Computed values

crystal & symmetry & method & spin-orbit-induced spin splitting in the valence band [meV] & spin-splitting coefficient α$_{VB}$ [eV Å] & spin splitting Δ$_{CB}$ [meV] & conduction band spin splitting parameter α$_c$ [eV Å] \\
\hline
Ca$_2$(O$_2$)F$_2$ & C2/m, No. 12 & r²SCAN with spin–orbit coupling & 0.00 & 0.00 & 0.00 & 0.00 \\